Formula  Space group  Method  Result
Ga₂MgSe₂Te₂  C2  r2SCAN+rVV10 and r2SCAN  α_h 0.722; polaron binding energy for holes 21 meV; hole polaron effective mass 0.44 m_e; mean longitudinal optical phonon energy 29 meV
BMoNdO₆  P2₁/c  r²SCAN  α_h 6.84; mean longitudinal optical phonon energy 52 meV